Simulation summary

Crystal; Symmetry; System; Functional; Result
Mo0.75Hf0.25Se2; R3m; disordered solid solution; r2SCAN+rVV10; "mean nearest neighbour distances (Mo–Se) 2.54 Å; mean nearest neighbour distances (Hf–Se) 2.64 Å"
tetragonal Zr2CrRh; P4/mmm; -; r²SCAN; "field gradient Vzz (Zr) -0.56 ×10²¹ V/m²; field gradient's asymmetry (Zr) 0.00; quadrupole coupling size (Zr) 2.37 MHz; highest NQR line (Zr) 0.710 MHz; field gradient Vzz (Cr) 2.29 ×10²¹ V/m²; field gradient's asymmetry (Cr) 0.00"
tetragonal Ba2Ag4SnGe3; P-4m2; -; r²SCAN; density 7.21 g/cm³
Pb0.938Fe0.062S; Fm-3m; disordered solid solution; r2SCAN+rVV10; "mixing energy 21.3 meV/atom; interaction parameter 0.728 eV per shared site; net spin moment 0.00 μB/atom; density 7.38 g/cm³; volume above Vegard's law 1.8 %"
monoclinic Sr3CaSb2O9; P21/c; -; r²SCAN; "mean Bader charge (Sr) 1.63 e; mean Bader charge (Ca) 1.57 e; mean Bader charge (Sb) 3.01 e; mean Bader charge (O) -1.39 e"
tetragonal TbFeGe; P4/nmm; -; r²SCAN; volume 19.2 Å³ per atom
tetragonal Hf4GeSi; I422; -; PET-OMat-S (machine-learned potential); volume 19.1 Å³ per atom
Pd8Sn2Sb; C2/m; -; r²SCAN; "interband ε2 (0.5 eV) 62; interband ε2 (0.75 eV) 38; interband ε2 (1 eV) 29; interband ε2 (1.25 eV) 19; interband ε2 (1.5 eV) 15; interband ε2 (2 eV) 13"
tetragonal NiPd4Pt4; I4/mmm; -; r²SCAN; net magnetic moment 0.48 μB per atom
monoclinic Ag4CdSi2S7; Cc; -; r²SCAN; "largest shear thickness coupling k2 8.5 %; largest clamped film e31f 0.48 C/m²; largest harvesting figure 2.7 GPa"
tetragonal NbNi9As2; P4/mmm; -; r²SCAN; bulk modulus 202 GPa
hexagonal MgPdO3; P63/mmc; -; r²SCAN; formation energy -1.14 eV per atom
kesterite Ag2ZnSiS4; -; -; HSE06; hole mass (harmonic mean over directions) 0.916 m_e
cubic Nb9Mo7; Pm-3m; -; r²SCAN; "density 9.30 g/cm³; energy above competing phases 11 meV/atom; cohesive energy 6.17 eV/atom; states at Fermi level 0.61 per eV per atom"
orthorhombic Sr2MgSnS5; Cmc21; -; r²SCAN; "elastic constant (C11) 108 GPa; elastic constant (C12) 26.8 GPa; elastic constant (C13) 26.9 GPa; elastic constant (C22) 49.0 GPa; elastic constant (C23) 34.5 GPa; elastic constant (C33) 73.3 GPa"
Ni3GaTe2; -; Sn substituting for Ga in a sheet, 11.1% Sn; PBEsol; work function 4.23 eV